Calculated properties

Task: estimate the r2SCAN with HSE06 band edges result for the point defect Mg$_{\mathrm{Ga}}$ in indium gallium zinc oxide (space group R3m) (in the growth that favours it most) (remark: further charges may be stable).
Answer: E$_f$(q = +1, E$_F$ = E$_{VBM}$) 1.43 eV, E$_f$(q = 0, E$_F$ = E$_{VBM}$) 1.38 eV and E$_f$(q = -1, E$_F$ = E$_{VBM}$) 2.22 eV

Q: What does r2SCAN meta-GGA give for CFeNi$_2$Sc (space group P4/mmm)?
A: The number of 3d electrons per scandium atom in filled states is 1.9, the normalized first moment of the occupied Sc 3d projected density of states about E$_F$ is -2.48 eV, the number of 3d electrons per iron atom in filled states is 6.7, the normalized first moment of the occupied Fe 3d projected density of states about E$_F$ is -2.29 eV, the number of 3d electrons per nickel atom in filled states is 8.8 and the normalized first moment of the occupied Ni 3d projected density of states about E$_F$ is -2.25 eV.

Q: What does PBEsol+DMFT at 600 K with a fixed double counting, paramagnetic give for LaNi$_2$Pt$_3$ (space group P6/mmm) (double counting: fixed, kelvin: 600)?
A: The gap in the paramagnetic DMFT spectral function is 0.0 eV, the DMFT mass enhancement is 1.30, the Sommerfeld constant per formula unit calculated within DMFT is 15.6 mJ/(mol K²), the largest dynamically screened local magnetic moment along a single axis in the paramagnetic phase (DMFT) is 0.20 μ_B and the largest DMFT instantaneous on-site magnetic moment (z component) is 1.04 μ_B.

Task: estimate the r2SCAN meta-GGA result for O$_6$Rb$_3$TmY$_2$ (space group C2/m).
Answer: V$_{zz}$ at the Y nucleus 9.34 ×10²¹ V/m² and EFG asymmetry (Y) 0.00

Q: What does DD-r2SCANH give for CsPbCl3 (space group I4/mcm)?
A: The computed direct gap E$_g$,dir is 4.052 eV.

Task: estimate the r2SCAN meta-GGA result for SrCa2 (space group P4/nmm).
Answer: degree of spin polarization of the current -9 %

Task: estimate the r2SCAN+rVV10 shifted to the HSE06 gap result for C9H19O5P (space group P-1).
Answer: static index of refraction (electronic only) 1.63, high-frequency dielectric constant ε$_∞$ 2.65, 589 nm refractive index 1.64, long-wavelength refractive-index anisotropy 0.023, double refraction for 589 nm light 0.023 and Abbe value 70

Task: estimate the DFT (PBEsol) result for WSTe (space group F-43m) (remark: without LO-TO splitting).
Answer: highest optical phonon frequency at Γ 419 cm-1